Calculated properties

Within PET-OMAD-S (machine-learned potential), TaN (P-62m) is found to have a unit cell volume (6 atoms) of 67.47 Å³.
Cs₃SbF₆ (R3, No. 146) was studied in HSE06, where its unit cell volume (hexagonal axes, 30 atoms) equals 728.1 Å³ and its volume per atom equals 24.27 Å³.